Simulation summary

orthorhombic NbMnFe (space group #74)
functional: DFT (r2SCAN)
unit-cell volume: 152.1 Å³
number of formula units Z: 4

rhombohedral LuNiF6 (space group #148)
functional: PET-OMat-S (machine-learned potential)
unit-cell volume (hexagonal axes): 360.8 Å³
number of atoms in the cell: 24

triclinic BaY2WTe6 (space group #2)
functional: DFT (r2SCAN)
unit-cell volume: 2197 Å³
number of formula units Z: 6
volume per atom: 36.62 Å³

orthorhombic MoRu3Al2 (space group #65)
functional: DFT (r2SCAN)
unit-cell volume (Z = 4): 331.2 Å³

trigonal Ge2Bi2O5 (space group #164)
functional: r2SCAN+rVV10
unit-cell volume (9 atoms): 135.6 Å³

TiMo7 (space group Cmmm)
functional: PET-OMAD-S (machine-learned potential)
unit-cell volume (16 atoms): 244.4 Å³

triclinic Ti2Nb4Ni9 (space group #2)
functional: DFT (PBEsol)
unit-cell volume (Z = 1): 193.7 Å³
volume per atom: 12.91 Å³

orthorhombic Ti2MnPd3Cd2 (space group #69)
functional: DFT (r2SCAN)
remark: doubtful
unit-cell volume (32 atoms): 528.6 Å³

rhombohedral Y2CSe (space group #160)
functional: hybrid DFT (HSE06)
unit-cell volume (hexagonal axes, Z = 3): 240.9 Å³
volume per atom: 20.07 Å³

trigonal LaAlO3 (space group #156)
functional: DFT (r2SCAN)
unit-cell volume (5 atoms): 67.39 Å³

LaScY2O6 (space group Cm)
functional: optB88-vdW
unit-cell volume: 277.9 Å³
number of atoms in the cell: 20
volume per atom: 13.89 Å³

tetragonal Cu2YGaS4 (space group #82)
functional: MS0
unit-cell volume: 333.9 Å³
number of formula units Z: 2
volume per atom: 20.87 Å³